| Formula | Symmetry | Theory | Remark | Result | experimental value |
|---|---|---|---|---|---|
| EuSi2 on diamond(001) | - | r2SCAN with HSE06 band edges | this method failed its lab check | Ec − EF at the interface 4.63 eV; EF − Ev at the interface 0.67 eV | - |
| YHf₂N₃ | P3̄m1 | PBEsol | - | E_f -1.91 eV per atom | - |
| AlHfTaO₆ | P4₂nm | HSE06 | - | calculated band gap Eg 4.40 eV | - |
| Tl₄Mg₃MnF₁₂ | Im3̄m | r2SCAN+U | - | width of the fully spin-polarized energy window below the VBM 0.47 eV; onset of opposite-spin states above the bottom of the conduction band 0.19 eV | - |
| CaBi₂O₅ | Cmcm | r2SCAN | - | crystal density 6.56 g cm⁻³ | - |
| Ni₄Rh₃Cu | I4/mmm | r2SCAN | - | absolute value of the nuclear quadrupole coupling constant of copper 7.22 MHz; highest zero-field quadrupole resonance frequency of the Cu nuclei 3.61 MHz | - |
| Y₄Rh₃Bi₈ | P4̄m2 | r2SCAN+rVV10 | - | net spin moment with SOC 0.82 μB per formula unit | - |
| FeAlO₃ | R3̄ | r2SCAN+U | - | crystal density 4.63 g cm⁻³; decomposition energy ΔEd (compound minus competing phases) 38 meV per atom | - |
| Ba₂Au₆AlSi | Immm | r2SCAN | - | Vzz at the Ba nucleus -1.56 ×10²¹ V/m²; asymmetry parameter η of the Ba EFG tensor 0.31; absolute value of the nuclear quadrupole coupling constant of barium 8.92 MHz; highest zero-field quadrupole resonance frequency of the Ba nuclei 4.53 MHz; Vzz at the Al nucleus -1.72 ×10²¹ V/m²; asymmetry parameter η of the Al EFG tensor 0.29 | - |
| ZrTiTe | Pnma | r2SCAN | - | Vzz at the Zr nucleus -4.00 ×10²¹ V/m²; asymmetry parameter η of the Zr EFG tensor 0.63; absolute value of the nuclear quadrupole coupling constant of zirconium 17.0 MHz; highest zero-field quadrupole resonance frequency of the Zr nuclei 4.79 MHz; Vzz at the Ti nucleus 2.72 ×10²¹ V/m²; asymmetry parameter η of the Ti EFG tensor 0.91 | - |
| La4BiAs2 | Cmcm | r2SCAN+rVV10 | - | dNN(La–As) 2.95 Å; dNN(La–Bi) 3.26 Å | - |
| Sn₃SeS₂ | P3̄m1 | HSE06 with spin–orbit coupling | - | ratio of electrical conductivity to relaxation time at room temperature without doping 0.52 ×10¹⁸ per Ω m s; ratio of electrical conductivity to relaxation time at 600 K without doping 4.7 ×10¹⁸ per Ω m s; ratio of electrical conductivity to relaxation time at 900 K without doping 11 ×10¹⁸ per Ω m s | - |
| CaMg2Cu2Ge2 | R-3m | r2SCAN | - | average Bader charge of Ca 1.42 e; average Bader charge of Mg 1.54 e; average Bader charge of Cu -0.59 e; average Bader charge of Ge -1.66 e | - |
| C₈H₁₂Cl₂N₄Zn | P1̄ | r2SCAN with spin–orbit coupling | - | spin splitting of the valence band 0.00 meV; linear spin-splitting coefficient for holes 0.00 eV Å; spin-orbit-induced spin splitting in the conduction band 0.00 meV; conduction-band spin-splitting constant α 0.00 eV Å | - |
| cubic Laves phase GdIr₂ | - | vdW-DF2 | - | net magnetization 2.34 μB/atom | saturation moment per atom 2.28 μB (cubic Laves) |
| SrLa₂Al₂VO₉ | I4/mmm | HSE06 | - | calculated minimum direct band gap 0.99 eV; crystal density 6.21 g cm⁻³; decomposition energy ΔEd (compound minus competing phases) 48 meV per atom | - |